When CsZr5N6 (P-3m1) is calculated with r2SCAN+rVV10, the net spin moment is 0.00 μ_B/atom.

We ran r2SCAN on Fe2Co (Cmmm) and found that its net spin moment is 2.41 μ_B/atom.

When In2HfS3 (P21/m) is calculated with rev-vdW-DF2, the net spin moment is 0.00 μ_B/atom.

When MgCoZn11 (C2/m) is calculated with r2SCAN, the net spin moment is 0.00 μ_B/atom.

When SrNpZrO6 (P-31c) is calculated with r2SCAN, the net spin moment is 0.11 μ_B/atom.

When Co2PdFe4 (I4mm) (+1.6% (110) biaxial strain, out-of-plane dimension fixed) is calculated with r2SCAN, the net spin moment is 2.21 μ_B/atom.

When PmMg (Pm-3m) is calculated with r2SCAN (remark: 4f moments left out), the net spin moment is 0.00 μ_B/atom.

When GdScS3 (Pnma) is calculated with vdW-DF2 (remark: in its own antiferromagnetic order), the net spin moment is 0.00 μ_B/atom.

We ran SOGGA11 on LaFeSnN (P4/nmm) (spin-polarized, FM) and found that its net spin moment is 0.52 μ_B/atom.

We ran r2SCAN on Ti2Zn3 (I4/mmm) and found that its net spin moment is 0.00 μ_B/atom.

We ran HSE06 on monoclinic Y2WO6 and found that its net spin moment is 0.00 μ_B/atom.

We ran rMGGAC on La2CrRu3P4 (P-4m2) and found that its net spin moment is 0.33 μ_B/atom.